When InNa2BS4 (I-4) is calculated with DFT (r2SCAN), the basal-plane hole effective mass is 1.1 m₀ and the effective hole mass along the crystallographic c axis is 0.47 m₀.